{"formula": "Pb2ScBiO6", "sg": "R-3, no. 148", "xc": "HSE06 hybrid DFT", "cell volume V (hexagonal axes, Z = 3) [Å³]": 422.8}
{"formula": "bismuth oxysulfide (Bi2O2S)", "sg": "P-3m1, no. 164", "xc": "GGA-PBEsol", "cell volume V [Å³]": 91.17, "number of atoms in the cell": 5, "volume per atom [Å³]": 18.23}
{"formula": "TbNiGe2", "sg": "Cmcm, no. 63", "xc": "GGA-PBEsol", "cell volume V (Z = 4) [Å³]": 276.3}
{"formula": "NaCl-type sodium iodide", "xc": "GGA-PBE", "cell volume V [Å³]": 277.5, "number of formula units Z": 4}
{"formula": "lanthanum monosilicide (LaSi)", "sg": "Cmcm, no. 63", "xc": "PET-OMat-S (machine-learned potential)", "cell volume V [Å³]": 206.4, "number of formula units Z": 4}
{"formula": "Au2O3I", "sg": "R-3m", "xc": "PET-OMAD-S (machine-learned potential)", "cell volume V (hexagonal axes) [Å³]": 608.9, "number of formula units Z": 6}
{"formula": "Rh2SbAsSe2", "sg": "P21, no. 4", "xc": "HSE06 hybrid DFT", "cell volume V (Z = 2) [Å³]": 222.8}
{"formula": "CsFeSiO4", "sg": "F-43m, no. 216", "xc": "r²SCAN+U", "cell volume V [Å³]": 518.0, "number of atoms in the cell": 28, "volume per atom [Å³]": 18.50}